First-principles data

Q: What does r2SCAN give for Ti2O3 (Immm)?
A: The volume of the conventional unit cell (Z = 2) is 105.3 Å³.

Q: What does SevenNet-0 (machine-learned potential) give for SrBaSi (P42/mmc)?
A: The volume of the conventional unit cell is 240.0 Å³ and the number of atoms in the cell is 6.

Q: What does PBEsol give for Ni3Bi (I4/mmm)?
A: The volume of the conventional unit cell is 107.0 Å³, the number of atoms in the cell is 8 and the volume per atom is 13.38 Å³.

Q: What does r2SCAN give for Ba2Sr5Ca3 (C2/m)?
A: The volume of the conventional unit cell is 1105 Å³, the number of formula units Z is 2 and the volume per atom is 55.24 Å³.

Task: estimate the BEEF-vdW result for Ti2MnIn (Cmmm).
Answer: volume of the conventional unit cell (Z = 2) 130.4 Å³

Task: estimate the r2SCAN result for Rh6BiSbAs3 (P-6m2).
Answer: volume of the conventional unit cell 180.3 Å³, number of formula units Z 1 and volume per atom 16.39 Å³

Q: What does HSE06 give for LaRu2Ga2C (P4/mmm)?
A: The volume of the conventional unit cell (Z = 1) is 95.83 Å³ and the volume per atom is 15.97 Å³.

Task: estimate the optB88-vdW result for BaCd2S3 (Cmmm).
Answer: volume of the conventional unit cell 336.2 Å³, number of atoms in the cell 12 and volume per atom 28.02 Å³

Q: What does AM05 give for InGa4As5 (Imm2)?
A: The volume of the conventional unit cell is 487.4 Å³, the number of formula units Z is 2 and the volume per atom is 24.37 Å³.

Q: What does r2SCAN give for W7N8 (P63/mmc)?
A: The volume of the conventional unit cell (30 atoms) is 313.5 Å³.

Q: What does HSE06 give for Li3TmS3 (R-3)?
A: The volume of the conventional unit cell (hexagonal axes) is 786.7 Å³ and the number of formula units Z is 6.

Task: estimate the PET-OMat-S (machine-learned potential) result for HfNiGe (F-43m).
Answer: volume of the conventional unit cell (Z = 4) 199.9 Å³ and volume per atom 16.65 Å³

Q: What does PBEsol give for AlCu (P4/mmm)?
A: The volume of the conventional unit cell is 26.01 Å³ and the number of formula units Z is 1.

Q: What does r2SCAN+rVV10 give for RuPSe (P21/c)?
A: The volume of the conventional unit cell is 197.4 Å³, the number of atoms in the cell is 12 and the volume per atom is 16.45 Å³.

Task: estimate the r2SCAN result for zinc-blende CaTe.
Answer: volume of the conventional unit cell 354.8 Å³, number of formula units Z 4 and volume per atom 44.35 Å³

Q: What does SevenNet-0 (machine-learned potential) give for Mn3ZnGe2 (P6/mmm)?
A: The volume of the conventional unit cell is 89.49 Å³ and the number of atoms in the cell is 6.

Task: estimate the r2SCAN result for NiSi2 (Fm-3m).
Answer: volume of the conventional unit cell 156.1 Å³ and number of formula units Z 4

Q: What does rev-vdW-DF2 give for LiCuSc2Se4 (I-42m)?
A: The volume of the conventional unit cell (Z = 2) is 405.2 Å³.

Q: What does r2SCAN+rVV10 give for Bi2Se2S (Pnma)?
A: The volume of the conventional unit cell (20 atoms) is 542.0 Å³.

Task: estimate the LDA result for NbS2 (R-3m).
Answer: volume of the conventional unit cell (hexagonal axes, 9 atoms) 166.7 Å³

Q: What does PBE give for ZrTaCo6Al4 (Pmm2)?
A: The volume of the conventional unit cell (12 atoms) is 156.4 Å³.

Task: estimate the PBE+U result for Mn4BO7 (P63).
Answer: volume of the conventional unit cell (Z = 2) 258.0 Å³

Task: estimate the PBEsol result for IrCo2NiAl4 (R-3m).
Answer: volume of the conventional unit cell (hexagonal axes) 289.1 Å³, number of formula units Z 3 and volume per atom 12.04 Å³

Q: What does PBE+D3(BJ) give for beta-MoTe2?
A: The volume of the conventional unit cell is 290.9 Å³ and the number of formula units Z is 4.

Task: estimate the PBEsol result for LaCuAl3 (I4mm).
Answer: volume of the conventional unit cell (10 atoms) 192.6 Å³

Task: estimate the PBE result for NaVS2 (P-3m1).
Answer: volume of the conventional unit cell 73.34 Å³, number of atoms in the cell 4 and volume per atom 18.33 Å³

Q: What does r2SCAN+rVV10 give for CsRb3W2S8 (P-3m1)?
A: The volume of the conventional unit cell is 501.5 Å³ and the number of formula units Z is 1.

Task: estimate the Stillinger-Weber (force field) result for CdS (R3m).
Answer: volume of the conventional unit cell (hexagonal axes) 447.0 Å³, number of formula units Z 9 and volume per atom 24.83 Å³

Q: What does PBE give for hcp Co (P63/mmc)?
A: The volume of the conventional unit cell is 21.62 Å³, the number of atoms in the cell is 2 and the volume per atom is 10.81 Å³.

Q: What does r2SCAN give for GaBSi4P2 (I-4)?
A: The volume of the conventional unit cell (16 atoms) is 279.3 Å³ and the volume per atom is 17.46 Å³.

Q: What does r2SCAN give for Cs2P2SO5 (Imm2)?
A: The volume of the conventional unit cell (Z = 2) is 475.1 Å³.

Task: estimate the HSE06 result for CsSrI3 (Cmcm).
Answer: volume of the conventional unit cell (20 atoms) 987.7 Å³ and volume per atom 49.38 Å³